Calculated properties

MnCuZn6 (space group P4/mmm), +2% biaxial strain in the (001) plane; DFT-LDA; net magnetization 0.36 Bohr magnetons per atom